| compound | space group | system | functional | remark | Li–host binding energy for a single guest atom [eV] | insertion voltage for a single Li atom [V] |
|---|---|---|---|---|---|---|
| MgGa<sub>2</sub>GeN<sub>4</sub> | I-42m | Li<sub>i</sub> | r²SCAN | may include the filling of a band | -1.70 | -1.70 |